First-principles data

r2SCAN run on YCu2Al [#166] finished: mean atoms-in-molecules (AIM) basin volume for Y = 15.8 Å^3, mean atoms-in-molecules (AIM) basin volume for Cu = 20.8 Å^3, mean atoms-in-molecules (AIM) basin volume for Al = 12.5 Å^3
r2SCAN with HSE06 band edges run on BaIn2O4 [P21/m], O vacancy, site 2e at 0.64 0.25 0.07 (remark: further charges may be stable) finished: trap level Et − Ev (2+/+) = 2.62 eV, trap depth Ec − Et (2+/+) = 1.08 eV, trap level Et − Ev (+/0) = 2.81 eV, trap depth Ec − Et (+/0) = 0.90 eV